Formula	Symmetry	Functional	Remark	Result
Ba2GdInSe5	Cmc21	RPBE	-	unit cell volume (36 atoms) 1176 Å³
RuNbN2	P-6m2	PET-OMat-S (machine-learned potential)	-	unit cell volume (4 atoms) 42.90 Å³; volume per atom 10.72 Å³
AuGaTe2	I-42d	hybrid DFT (HSE06)	-	unit cell volume 481.1 Å³; number of atoms in the cell 16
C12H10Cl2ZnN2O4	P-1	SevenNet-l3i5+D3(BJ) (machine-learned potential)	-	unit cell volume 303.4 Å³; number of formula units Z 1
CuAlS2	P63/mmc	DFT (PBEsol)	-	unit cell volume (8 atoms) 145.9 Å³
SnW2Se6	R-3m	r²SCAN+rVV10	-	unit cell volume (hexagonal axes) 639.9 Å³; number of atoms in the cell 27; volume per atom 23.70 Å³
Ba3NiTa2O9	P-3m1	r²SCAN+U	-	unit cell volume 204.0 Å³; number of formula units Z 1
CdZnSe2	P-4m2	DFT-LDA	-	unit cell volume 96.58 Å³; number of formula units Z 1
TlErS2	R-3m	DFT (r2SCAN)	-	unit cell volume (hexagonal axes, 12 atoms) 307.3 Å³
UNi4Pt	F-43m	DFT (r2SCAN)	-	unit cell volume 316.3 Å³; number of atoms in the cell 24; volume per atom 13.18 Å³
CmSi62P	R3m	DFT (r2SCAN)	-	unit cell volume (hexagonal axes) 3928 Å³; number of atoms in the cell 192
Pd2PtNi5	Cmmm	DFT (PBEsol)	-	unit cell volume (16 atoms) 195.1 Å³
Cs2K2ZnBi2	R-3m	DFT (r2SCAN)	-	unit cell volume (hexagonal axes) 1035 Å³; number of formula units Z 3
CsCaCl3	P4/mbm	DFT (r2SCAN)	doubtful	unit cell volume 316.5 Å³; number of atoms in the cell 10
Zr4CN3	Pm-3m	DFT (PBE)	-	unit cell volume (Z = 1) 99.42 Å³; volume per atom 12.43 Å³
HgLu2O4	I4/mmm	DFT (PBEsol)	-	unit cell volume (14 atoms) 211.5 Å³; volume per atom 15.11 Å³